Simulation summary

Task: estimate the r2SCAN result for the (001) surface of GdInO3 [Pnma].
Answer: surface energy σ 1.36 J/m²

Task: estimate the r2SCAN result for the (10-11) surface of NaMoN2 [P63/mmc].
Answer: surface energy σ 0.77 J/m²

Task: estimate the r²SCAN+rVV10 result for the NbOF3(100) surface [Cmcm, no. 63].
Answer: surface energy σ 0.22 J/m²

Q: What does r2SCAN give for the La2Si2P5H(10-1) surface [P2_1, no. 4]?
A: The surface energy σ is 0.67 J/m².

Task: estimate the r2SCAN result for the Zn3Al2S6(10-10) surface [R3, no. 146].
Answer: surface energy σ 0.65 J/m²

Q: What does r2SCAN give for the Pd5InAs(100) surface [P4/mmm, no. 123] (a half-occupied layer of Pd2In termination above Pd3As)?
A: The surface energy σ is 1.39 J/m².

Task: estimate the r2SCAN result for the (10-10) surface of SrHgZn4 [P-6m2].
Answer: surface energy σ 0.79 J/m²

Task: estimate the r2SCAN result for the (001) surface of Li2CaMg4Al2N6 [P-1].
Answer: surface energy σ 1.17 J/m²

Task: estimate the r2SCAN result for the Ra3TiTa4O15(010) surface [Pc, no. 7].
Answer: surface energy σ 1.26 J/m²

Task: estimate the PBEsol result for the Ru4CoAl5(110) surface [P4/mmm, no. 123] (4.2 Å film).
Answer: surface energy σ 2.62 J/m²

Q: What does r2SCAN give for the (111) surface of Ti16Ru15Te [Fm-3m]?
A: The surface energy σ is 2.32 J/m².

Task: estimate the r²SCAN+rVV10 result for the C26H36Cd2N2S6(-111) surface [P-1, no. 2] (H (out of HS) termination above H, C (out of CH), a half-occupied layer of H, H (out of CH), H2S, C, S (out of HS) and CdNH2).
Answer: surface energy σ 0.19 J/m²

Task: estimate the r2SCAN result for the (110) surface of SrSi2 [P4332] (ending in 2 Si over SrSi2).
Answer: surface energy σ 0.86 J/m²

Task: estimate the r2SCAN result for the LiSc3Rh4(01-18) surface [R-3m, no. 166].
Answer: surface energy σ 1.80 J/m²

Task: estimate the r²SCAN+rVV10 result for the (113) surface of Mg4TeSe2S [P-4m2].
Answer: surface energy σ 0.70 J/m²

Task: estimate the SevenNet-l3i5 (machine-learned potential) result for the Ca2CdAs2(100) surface [Cmc2_1, no. 36] (8.6 Å film).
Answer: surface energy σ 0.77 J/m²

Task: estimate the r2SCAN result for the cubic TiS2(110) surface [Fd-3m, no. 227] (a half-occupied layer of TiS2 termination above TiS2).
Answer: surface energy σ 0.58 J/m²

Q: What does r2SCAN give for the (001) surface of TlMgI3 [Pnma]?
A: The surface energy σ is 0.10 J/m².

Task: estimate the r2SCAN result for the Ta11O2(02-3) surface [P1, no. 1].
Answer: surface energy σ 2.26 J/m²

Q: What does r2SCAN give for the Zr2Fe3Ge(20-21) surface [P6_3/mmc, no. 194]?
A: The surface energy σ is 2.23 J/m².

Q: What does r2SCAN give for the (01-18) surface of LiTaO3 [R-3c]?
A: The surface energy σ is 1.23 J/m².

Task: estimate the r2SCAN result for the Y2Sc3Rh2(010) surface [C2/m, no. 12] (Y2Sc3Rh2 termination above Y2Sc3Rh2).
Answer: surface energy σ 1.23 J/m²

Task: estimate the r²SCAN+rVV10 result for the Sb2Te3(001) surface [C2/m, no. 12] (2 Te termination above Sb).
Answer: surface energy σ 0.16 J/m²

Q: What does r2SCAN give for the (100) surface of chalcopyrite BeSiAs2 [I-42d]?
A: The surface energy σ is 1.11 J/m².